{"formula": "GdPdZn intermetallic", "sg": "P-62m", "xc": "r2SCAN+rVV10", "unit cell volume (9 atoms) [Å³]": 176.0, "volume per atom [Å³]": 19.55}
{"formula": "Ru3CuAl6", "sg": "P3m1", "xc": "MACE-MPA-0 (machine-learned potential)", "unit cell volume (10 atoms) [Å³]": 156.0}